Calculated properties

| formula | symmetry | case | theory | remark | result |
|---|---|---|---|---|---|
| KGaAl₂I₈ | P3̄ | - | r²SCAN+rVV10 | - | E above hull 30 meV atom⁻¹; crystal binding energy relative to isolated atoms 2.76 eV/atom; D_calc 3.93 g/cm³; heat of formation with spin-orbit effects included -0.818 eV/atom |
| Mg₂MnPd₃Te₃ | Imm2 | - | r²SCAN | the magnetic order is undecided | net spin moment 0.00 μB/atom |
| MgCdZnO3 | P-3m1 | -1% uniaxial strain along [0001] | PBEsol | - | ΔE vs. the undeformed cell 0.735 meV atom⁻¹; uniaxial stress (tension positive) -2.204 GPa |
| Ba₄PdAu₃ | Pmm2 | - | r²SCAN | - | stiffness coefficient c44 17.0 GPa; stiffness coefficient c55 13.4 GPa; stiffness coefficient c66 18.1 GPa |